Simulation summary

1. MoCo2 (Cmcm, #63): HISS+SOC cell volume V 143.2 Å³, number of formula units Z 4
2. CaLa2SiN (P4/mmm): HISS unit cell volume (5 atoms) 120.1 Å³
3. Fe8O9(OH)6 (P1, #1): r²SCAN+U+rVV10 unit cell volume (Z = 1) 263.0 Å³
4. IrSiTe (Pbca, #61): HSEsol unit cell volume (24 atoms) 442.8 Å³
5. FeCo2NiB2 (Cm, #8): PBE volume of the unit cell 106.0 Å³, number of formula units Z 2
6. stannite Cu2CdSnS4 (I-42m): LDA unit cell volume (Z = 2) 320.9 Å³
7. A15 V3Ge: rSCAN unit cell volume 106.1 Å³, number of formula units Z 2
8. Zr3S2Se4 (P-3m1, #164): GFN1-xTB (tight binding) (remark: doubtful: it relaxed to a cell whose proportions differ from the given one's by over 8%) unit cell volume (9 atoms) 211.2 Å³, volume per atom 23.47 Å³